{"formula": "NbAu5", "sg": "#65", "xc": "r2SCAN+rVV10", "density of states within about 0.2 eV of the Fermi energy [states/eV per atom]": 0.799}
{"formula": "Ta4W", "sg": "#166", "case": "uniaxial [11-20] strain of -4.5%", "xc": "MACE-MPA-0 (machine-learned potential)", "lowest optical-branch frequency at the BZ center (negative for an imaginary mode) [cm^-1]": 115.3}
{"formula": "Zn2TaN3", "sg": "#36", "case": "W_Ta, chemical potential limit: equilibrium with host decomposition phases", "xc": "r2SCAN with HSE06 band edges", "formation energy (charge 0, Fermi level at VBM) [eV]": 1.39, "formation energy (charge -1, Fermi level at VBM) [eV]": 4.54}
{"formula": "ZrPdIn", "sg": "#194", "xc": "r2SCAN", "principal EFG component V_zz at the Zr site [×10²¹ V/m²]": -0.57, "η of the EFG at Zr": 0.00, "magnitude of C_Q(Zr) [MHz]": 2.42, "highest Zr NQR frequency [MHz]": 0.727, "principal EFG component V_zz at the Pd site [×10²¹ V/m²]": 6.09, "η of the EFG at Pd": 0.00}
{"formula": "CdRhNiPb", "sg": "#216", "xc": "rSCAN", "density of states within about 0.2 eV of the Fermi energy [states/eV per atom]": 0.756, "mean Fermi velocity ⟨v_F⟩ [10⁵ m/s]": 4.643}
{"formula": "Au(111) on Ga2O3(01−12) (corundum structure)", "xc": "r2SCAN+rVV10 with HSE06 band edges", "electron barrier height [eV]": 1.70, "lab value": "Au on Ga2O3 (β): Schottky barrier for electrons 1.98 eV (C-V)"}
{"formula": "CaZnO2", "sg": "#62", "case": "conduction electrons", "xc": "r2SCAN with spin–orbit coupling", "300 K Seebeck coefficient when doped to 1e+18 carriers per cubic centimeter [uV/K]": -365, "300 K Seebeck coefficient when doped to 1e+19 carriers per cubic centimeter [uV/K]": -179, "300 K Seebeck coefficient when doped to 1e+20 carriers per cubic centimeter [uV/K]": -52}
{"formula": "LaIrH6", "sg": "#166", "xc": "vdW-DF3-opt1", "elastic stiffness coefficient c13 [GPa]": 42.92, "elastic stiffness coefficient c33 [GPa]": 118.6, "elastic stiffness coefficient c44 [GPa]": 42.76, "Poisson's ratio ν_H in the Hill approximation": 0.239, "v_L (polycrystal) [km s⁻¹]": 4.270, "isotropic aggregate V_S [km s⁻¹]": 2.502}